rSCAN run on Cr3Si [Pm-3n] finished: calculated band gap = 0.00 eV; vs lab value: band gap = 0 eV (A15, metallic, no gap)
LDA run on ordered InP0.2As0.8(010) surface [Imm2, No. 44], 10.7 Å thick finished: surface ionization energy = 5.10 eV
r²SCAN run on AgSe2Y [Cm, No. 8] finished: energy above hull = 35 meV/atom, cohesive energy = 4.41 eV/atom, density = 6.00 g/cm³; vs lab value: AgSe2Y (orthorhombic, AgErSe2 type, P212121): density = 5.79 g/cm³ (X-ray density)
r²SCAN+rVV10 run on LiO2Sb(100) surface [P21/c, No. 14] finished: surface ionization energy = 5.69 eV
r²SCAN+DMFT at 600 K with a fixed double counting run on Te4V3 [C2/m, No. 12] finished: magnetic ions' share of the states at the poorer edge of the gap by DMFT, taken as 0 if there is no gap or a wide band sets it = 0.00 %
r²SCAN+rVV10 with HSE06 band edges run on C4H4CaO6 (anhydrous calcium tartrate) [C2/c, No. 15], carbon monovacancy (V_C), 8f site at (0.17, 0.19, 0.78), in equilibrium with the host's decomposition products (remark: further charges may be stable) finished: formation energy with Fermi level in mid gap = 0.43 eV
r²SCAN+rVV10 with HSE06 band edges run on MoSeS (molybdenum sulfoselenide) [P-3m1, No. 164], sulfur monovacancy (V_S) finished: zero phonon line (hole capture at charge -1) = 0.95 eV, relaxation energy (hole capture at charge -1) = 0.07 eV, emission peak if radiative (hole capture at charge -1) = 0.88 eV, emission width at 300 K (hole capture at charge -1) = 0.14 eV
G0W0@r²SCAN+U run on NiPS3 (nickel hexathiohypodiphosphate) [C2/m, No. 12], lattice parameters and atomic positions from r2SCAN+rVV10 finished: calculated least direct gap = 3.41 eV; vs lab value: optical gap = 1.6 eV (monoclinic)
r²SCAN run on Sn5GeSi3C3 [Cm], -1% biaxial strain in the (010) plane finished: lowest optical phonon at the zone centre (negative if imaginary) = 70.95 cm⁻¹
SevenNet-l3i5 (machine-learned potential) run on Cr5FeMo4 [P4/mmm, No. 123] finished: lowest optical phonon at the zone centre (negative if imaginary) = 63.01 cm⁻¹
r²SCAN+U run on Fe3O12P3Sr [Imma, No. 74] finished: mean phonon frequency (Sr) = 117 cm-1, mean phonon frequency (Fe) = 221 cm-1, mean phonon frequency (P) = 637 cm-1, mean phonon frequency (O) = 509 cm-1
r²SCAN+U run on Mg4VO5 [I4/m] finished: nearest neighbours (Mg–O) = 2.08 Å, nearest neighbours (V–O) = 2.12 Å